DFT results

crystal; space group; method; high-frequency dielectric constant ε∞; ε_ion; RI; Δn; R (below Eg); αel [Å³ per formula unit]
Al₇ScN₈; Cm; r²SCAN; 4.52; 4.43; 2.13; 0.040; 0.130; 22.4